Computed values

1. Ni4Nb2O9(100) surface (Pbcn, #60), Ni2O2-terminated, with O beneath: r2SCAN+U unoccupied surface-state position below the conduction band edge 0.52 eV, azimuthally averaged tensile surface stress 0.0 N/m
2. BaSrZnP2 (Cmc2_1, #36): LMBJ CBM effective mass 0.39 m_e
3. Y2MgZrN (P4/mmm, #123): DFT-r2SCAN formation energy per atom -0.8 eV/atom
4. ordered CdTe0.25S0.75 (Pmn2_1, #31): r2SCAN+rVV10 phonon thermal conductivity κ_ph in the direction where it is highest, from the Boltzmann equation with r2SCAN at room temperature 4.24 W/mK
5. cubic GeTe(110)/InP(110) junction: r2SCAN+rVV10 work of separation 0.83 J/m^2, closest atomic contact across the interface 2.58 Å, interface dipole barrier 0.16 eV
6. Cu2BeSnTe4 (I-4, #82), at T = 600 K: r2SCAN+rVV10 cubic-to-harmonic force ratio in percent at classical thermal displacements 29, four-phonon scattering as a percentage of all scattering of heat-carrying phonons 24, coherence contribution to lattice thermal conductivity in percent 2
7. BeTa on amorphous HfO2: DFT-r2SCAN (remark: a learned potential made the glass) vacuum work function of the electrode cleaved from the insulator 4.052 eV, work of separation W_sep without relaxation 3.291 J/m^2
8. RuPtGa2 (P4/mmm, #123): DFT-PBEsol (remark: without LO-TO splitting) highest optical phonon frequency at Γ 235 cm-1
9. monoclinic Se (P2_1/c, #14), ISPIN = 1: r2SCAN+rVV10 ρ 4.41 g/cc, energy of cohesion 2.68 eV/atom; vs observed: Se (P3121): cohesive energy = 227.2 kJ/mol (standard enthalpy of atomization); Se (β, P21/c): density = 4.8 g/cm³
10. LaAgPoO (P4/nmm, #129): DFT-r2SCAN magnetic moment 0.0 Bohr magnetons per atom
11. W2NbC2Si (Cm, #8): r2SCAN+D3(BJ) atomic volume 12 Å³ per atom
12. largely disordered LuW on top of a-Al2O3, interfacial oxygen 4.5 nm⁻²: DFT-r2SCAN (remark: a learned potential made the glass; this method failed its lab check) metal gate effective work function 3.496 eV